According to r2SCAN+rVV10, monoclinic Ba₃I₈In₂ (space group C2/m) has a cell volume (26 atoms) of 1303 Å³.
According to SevenNet-0 (machine-learned potential), orthorhombic F₂HNa₃ (space group Immm) has a cell volume of 159.4 Å³ and a number of atoms in the cell of 12.
According to HSE06 hybrid DFT, YSAt (space group P21/m) has a cell volume of 232.6 Å³ and a number of atoms in the cell of 6.
According to OFR2, tetragonal CuIn₅S₄Se₄ (space group P-42m) has a cell volume (Z = 1) of 359.0 Å³.
At the PET-OMat-S (machine-learned potential) level, orthorhombic As₂Ga₃Sb (space group C222₁) shows a cell volume (24 atoms) of 618.7 Å³.
At the PBE+U level, Ba3CuVO6 (space group C2/c) shows a cell volume (44 atoms) of 695.6 Å³ and a volume per atom of 15.81 Å³.
According to r2SCAN meta-GGA, AgGaSi2As4 (space group Pc) has a cell volume (16 atoms) of 357.3 Å³.
According to HSE06 hybrid DFT, 3R-CuInO₂ has a cell volume (hexagonal axes) of 164.6 Å³ and a number of formula units Z of 3.
According to r2SCAN meta-GGA, tetragonal Ni₉Pt (space group P4/mmm) has a cell volume of 222.6 Å³, a number of atoms in the cell of 20 and a volume per atom of 11.13 Å³.
At the r2SCAN+rVV10 level, TlSr2YCl8 (space group P2/m) shows a cell volume (Z = 1) of 378.7 Å³ and a volume per atom of 31.56 Å³.
According to DFT (PBEsol), cubic Sc (space group Fm-3m) has a cell volume of 94.33 Å³ and a number of atoms in the cell of 4.
According to r2SCAN meta-GGA, orthorhombic Cu₄Mn₂Rh (space group Cmmm) has a cell volume (Z = 4) of 352.2 Å³ and a volume per atom of 12.58 Å³.